Zr2Nb4In3C3 (C2/c, no. 15), V_{Nb} migration, path: the easiest by r2SCAN on a learned potential's paths -> diffusion energy barrier 4.21 eV